First-principles data

- dreyerite (bismuth vanadium tetraoxide), point defect Cr_V, 1 in every 6 substituted: r2SCAN net spin magnetic moment per cell 1 μB, maximum local spin moment 0.806 μB
- BiZnZr6 (space group No. 200): r2SCAN total spin magnetic moment with spin-orbit coupling 0.90 μB per formula unit
- Mg2PSb3 (space group No. 36): GAM (remark: without LO-TO splitting) highest-frequency Γ mode without LO–TO splitting 308 cm-1
- Sc2Ni2Sn (space group Immm): r2SCAN heat of formation -0.57 eV/atom
- AsBa4Br2Rh (space group No. 10): r2SCAN relative permittivity εr (electronic contribution, averaged over directions) 6.401, zero-frequency electronic refractive index (directional average) 2.530
- N4Ta2Zn (space group No. 227), (1 1 0) slab, half a layer of N termination above half a layer of Ta, half a layer of N and ZnTaN2, from the bulk band edges: HSE06 surface electron affinity (EA) 4.76 eV
- Ge23As28Se32S17 glass (at.%): r²SCAN+rVV10 (remark: a learned potential made the glass; this method failed its lab check; its conductivities tend to be low) Allen-Feldman thermal conductivity at 300 K 0.157 W/m·K, thermal diffusivity α at 300 K 0.115 mm²/s
- K3Sm2TbTe6 (space group C2/m): r²SCAN+rVV10 conduction-band effective mass 0.48 m_e